Calculated properties

HfZr5 (P6/mmm)
functional: r²SCAN
unscreened plasma energy of free electrons: 3.78 eV
lowest plasmon: 16.27 eV
sunlight absorbed by an opaque piece: 40 %
daylight through a 10 nm film: 17 %
width of hyperbolic range: 0.00 eV
mean interband ε2 from 800 to 2500 nm: 40

Ta3V3MoSe14 (R3)
functional: r²SCAN+D4
barrier to sliding: 1.31 meV/Å²